Calculated properties

| Formula | Symmetry | Functional | Lightness (L*) | CIELAB a* | Colour coordinate b* | C* |
|---|---|---|---|---|---|---|
| Ta5Ga2Ge | I4/mcm | r²SCAN | 77 | 0.00 | 1 | 1 |
| Pd₂Ca₃Sr | C2/m, monoclinic | r2SCAN+rVV10 | 81 | -1 | 19 | 19 |
| InCu₂Tm₂ | P4/mbm, tetragonal | r²SCAN | 77 | 7 | 6 | 10 |
| EuMnBi2 | I4/mmm | r2SCAN+rVV10 | 69 | 1 | -1 | 2 |
| BiPd₆Sb | P4/mmm, tetragonal | r²SCAN | 84 | 1 | 2 | 3 |
| Bi₃PtSr | Pmn2₁, orthorhombic | r2SCAN+rVV10 | 76 | 1 | -1 | 2 |
| Pd4Cu4Au | I4/mmm | r²SCAN | 83 | 1 | 7 | 7 |
| ZnZr₂Mg₂ | I4/mmm, tetragonal | r²SCAN | 79 | 2 | 2 | 2 |
| Ga₂CuNi | Pnma, orthorhombic | r²SCAN | 81 | -3 | 5 | 6 |
| Zn₂Pt₃Mg | Cmmm, orthorhombic | r²SCAN | 81 | 0.00 | 5 | 5 |
| Nb3W2Mo4 | P-3m1 | r²SCAN | 81 | 3 | -1 | 3 |
| Au₄Y₃Si₄ | Immm, orthorhombic | r²SCAN | 70 | -1 | 2 | 2 |